TiPdZn₆ (C2/m, #12) was studied in r²SCAN, where its unit cell volume (16 atoms) equals 230.6 Å³ and its volume per atom equals 14.41 Å³. Within r2SCAN+rVV10, Sr₃PdAs₄ (Immm, #71) is found to have a volume of the unit cell (16 atoms) of 430.1 Å³. Ti₂Nb₃C (C2, #5) was studied in r²SCAN, where its volume of the conventional unit cell equals 2241 Å³ and its number of formula units Z equals 24. Ti₆TaAl₃ (P2₁/m, #11) was studied in r²SCAN, where its unit-cell volume (20 atoms) equals 334.4 Å³. PdVTe2 (Pmna) was studied in r2SCAN+rVV10, where its conventional cell volume (Z = 4) equals 377.3 Å³. Within GGA-PBE, NdCoCu4In (Pnma) is found to have a cell volume V (Z = 4) of 446.0 Å³. Zn₂GaAl₂ (I4/mmm, #139) was studied in vdW-DF-cx, where its unit-cell volume (10 atoms) equals 157.7 Å³. Within r²SCAN, LiYSiO₄ (P2₁/c, #14) is found to have a volume of the unit cell of 334.0 Å³ and a number of atoms in the cell of 28. V₅Nb₃ (P4/mmm, #123) was studied in r²SCAN, where its unit cell volume (8 atoms) equals 120.8 Å³ and its volume per atom equals 15.10 Å³. WSSe (R3m, #160) was studied in PBE+D3(BJ), where its volume of the unit cell (hexagonal axes, 9 atoms) equals 166.3 Å³. Mn₃Co₂RuAs₃ (Amm2, #38) was studied in r²SCAN, where its cell volume V equals 246.8 Å³, its number of formula units Z equals 2 and its volume per atom equals 13.71 Å³. Ni3Sn-type Mg₃Cd was studied in GGA-PBE, where its cell volume V equals 175.4 Å³, its number of formula units Z equals 2 and its volume per atom equals 21.93 Å³. Within r²SCAN, Sc₅SbS₄ (Immm, #71) is found to have a unit cell volume (20 atoms) of 385.0 Å³. La₅Pb₃ (P6₃/mcm, #193) was studied in PET-MAD-S 1.6 (machine-learned potential), where its volume of the conventional unit cell equals 563.6 Å³, its number of atoms in the cell equals 16 and its volume per atom equals 35.22 Å³. Within r²SCAN, V5Si3B (P63/mcm) is found to have a conventional cell volume (Z = 2) of 214.0 Å³. Within PET-MAD-S 1.6 (machine-learned potential), RbNaTeI₆ (P312, #149) (remark: doubtful: it relaxed to a cell whose proportions differ from the given one's by over 8%) is found to have a volume of the unit cell of 448.3 Å³ and a number of formula units Z of 1. Tb₆OsPt (P2₁/m, #11) was studied in r²SCAN, where its cell volume V (16 atoms) equals 434.1 Å³. BaSrIrMg (R3m, #160) was studied in r²SCAN, where its conventional cell volume (hexagonal axes, 12 atoms) equals 449.6 Å³. cuprostibite (dicopper antimonide) was studied in r2SCAN+D4, where its unit-cell volume equals 95.34 Å³ and its number of atoms in the cell equals 6. Within r²SCAN, Ca2YPt2 (R-3) is found to have a conventional cell volume (hexagonal axes) of 1125 Å³ and a number of atoms in the cell of 45. Within rSCAN, MgCdS₂ (P4/mmm, #123) is found to have a volume of the conventional unit cell of 76.41 Å³ and a number of formula units Z of 1. U₂Fe₂Sn (P4/mbm, #127) was studied in MACE-MPA-0 (machine-learned potential), where its unit cell volume equals 179.6 Å³ and its number of formula units Z equals 2. Zr₂RuO₆ (P1, #1) was studied in r²SCAN, where its cell volume V equals 825.8 Å³ and its number of formula units Z equals 8. Within rigid-ion Morse (force field), Ca₃MgGe₈O₂₀ (Pm, #6) is found to have a cell volume of 348.4 Å³ and a number of formula units Z of 1. SrCa₂GeS₄ (Cm, #8) was studied in r2SCAN+rVV10, where its volume of the conventional unit cell (16 atoms) equals 384.8 Å³. Within r2SCAN+rVV10, Sb₂TeS₂ (R3̄m, #166) is found to have a cell volume (hexagonal axes) of 404.7 Å³, a number of atoms in the cell of 15 and a volume per atom of 26.98 Å³. Within r²SCAN, Ga₅N₃S₃ (Pmm2, #25) is found to have a unit cell volume of 165.8 Å³, a number of atoms in the cell of 11 and a volume per atom of 15.08 Å³. Li13W15N28 (R-3) was studied in r²SCAN, where its unit cell volume (hexagonal axes) equals 1640 Å³ and its number of formula units Z equals 3. Within GGA-PBEsol, ordered Ga₀.₈Al₀.₂P (I4̄, #82) is found to have a volume of the unit cell (20 atoms) of 403.3 Å³. Within PET-OMAD-S (machine-learned potential), ordered GaAs₀.₈Sb₀.₂ (I4̄m2, #119) is found to have a volume of the conventional unit cell of 476.1 Å³ and a number of atoms in the cell of 20. Sc3C (R-3c) was studied in LDA, where its cell volume V (hexagonal axes, 24 atoms) equals 430.2 Å³. Within r2SCAN+rVV10, CaLaAgTe₃ (P2₁/m, #11) is found to have a conventional cell volume (12 atoms) of 385.0 Å³.